{"compound": "tetragonal W3Ge2", "space_group": "P4/mmm", "method": "r²SCAN", "cell volume per atom [A^3/atom]": 15}
{"compound": "tetragonal Ni4Ir", "space_group": "I4/m", "method": "r²SCAN", "elastic constant C11 [GPa]": 353, "elastic constant C12 [GPa]": 168, "elastic constant C13 [GPa]": 195, "elastic constant C33 [GPa]": 325, "elastic constant C44 [GPa]": 145, "elastic constant C66 [GPa]": 122}
{"compound": "P63/mmc Ti2AlN(0001) on Cm B4C(010)", "method": "r²SCAN+rVV10", "shortest film–substrate distance [Å]": 1.98}
{"compound": "Tl3Ca2TaS6", "space_group": "C2/m", "method": "r²SCAN+rVV10 shifted to the HSE06 gap", "theoretical absorption threshold measured from the band-gap energy [eV]": 0.43, "direct absorption onset at α = 10 μm⁻¹ [eV]": 2.21, "direct contribution to the absorption coefficient at 589 nm [per μm]": 7.0, "maximum theoretical PV efficiency for a 0.5-micrometer-thick absorber (direct absorption only) [%]": 20.1}